Calculated properties

| crystal | space group | case | method | remark | result |
|---|---|---|---|---|---|
| HfAu2Mg | P4/mmm | - | PBEsol | - | formation energy -0.5 eV/atom |
| (001) V3SiC surface | Pnma, #62 | t_film = 16.7 Å | rev-vdW-DF2 | doubtful: it includes the strain energy of another functional's geometry | surface energy 3.0 J/m2 |
| CsAgCu2I4 | I222 | - | r2SCAN+rVV10 | - | field gradient Vzz (Cs) 2.92 ×10²¹ V/m²; field gradient's asymmetry (Cs) 0.16; quadrupole coupling size (Cs) 0.242 MHz; highest NQR line (Cs) 0.052 MHz; field gradient Vzz (Ag) -1.48 ×10²¹ V/m²; field gradient's asymmetry (Ag) 0.09 |
| bromine (Br) | R-3m, #166 | - | PET-MAD-S 1.6+D3(BJ) (machine-learned potential) | - | lowest optical phonon at the zone centre (negative if imaginary) -27.37 cm⁻¹ |